Calculations on AlGaN2 (0001) contacted by Zr3Cu4Si2 with r2SCAN with HSE06 band edges (remark: this method failed its lab check) yield an electron barrier of 2.21 eV and a hole barrier of 1.97 eV.

Calculations on C2/m Ni3Sn4(001) on I4/mmm TiAl3(001) with r2SCAN+rVV10 yield a work of separation of 2.81 J/m², a shortest distance across of 2.34 Å and a contact potential of 0.0824 eV.

Calculations on an orthorhombic BiSrO2Br(010) slab (Cmcm, no. 63) (Br termination above Sr) with DFT-r2SCAN yield an outer atoms move out from slab middle (Br) of -0.28 Å.

With DFT-r2SCAN, we obtain for a tetragonal MoSc2(001) slab (P4/nmm, no. 129) an adsorption energy of H2O by r2SCAN of -0.86 eV, an adsorption energy of NH3 by r2SCAN of -0.92 eV and an adsorption energy of H2O less that of NH3 by r2SCAN of 0.064 eV.

With DFT-PBEsol, we obtain for rhombohedral Mo4Nb2TaTi (R-3m, no. 166) an elastic constant C33 of 290.1 GPa, an elastic constant C44 of 77.43 GPa, a Poisson's ratio (Hill average) of 0.374, a longitudinal speed of sound in a polycrystal of 5.434 km/s, a transverse speed of sound in a polycrystal of 2.435 km/s and an elastic Debye temperature of 324.1 K.

With DFT-r2SCAN, we obtain for copper dissolved at low concentration in orthorhombic W3B (Cmcm, no. 63) a heat of solution of Cu of 1.05 eV, a heat of solution of Cu at saturation of 1.05 eV, a change of volume by one atom of Cu of -3.7 Å³ and an excess of the heat at saturation over that from the element of 0.00 eV.

Calculations on trigonal HfMg4SiO8 (P3m1, no. 156) with DFT-HSE06 yield a volume of 11.3 Å³ per atom.

With DFT-r2SCAN, we obtain for Mg3Zr2TaN6 (C2/m) a formation energy of -1.48 eV per atom.

Calculations on monoclinic Ag3Pd2Ca2 (C2/m, no. 12) with DFT-r2SCAN yield a resistivity times mean free path along worst axis of 20.9 ×10⁻¹⁶ Ω m².

With SevenNet-0 (machine-learned potential), we obtain for hexagonal SnInTi4 (P-6m2, no. 187) a shear modulus (Hill average) of 20.83 GPa, a Young's modulus (Hill average) of 58.95 GPa, an elastic constant C11 of 155.5 GPa, an elastic constant C12 of 114.6 GPa, an elastic constant C13 of 83.79 GPa and an elastic constant C33 of 170.5 GPa.

With DFT-r2SCAN, we obtain for hexagonal Sn3Pd5Mn (P63/mcm, no. 193) a formation energy of -0.48 eV per atom.

Calculations on Ga vacancy in α-Ga2O3 (R-3c) (in the growth that favours it most) with r2SCAN with HSE06 band edges yield a formation energy with Fermi level at valence band top (charge +3) of 2.60 eV, a formation energy with Fermi level at valence band top (charge +2) of 3.04 eV, a formation energy with Fermi level at valence band top (charge +1) of 4.35 eV, a formation energy with Fermi level at valence band top (charge -2) of 9.24 eV and a formation energy with Fermi level at valence band top (charge -3) of 11.65 eV.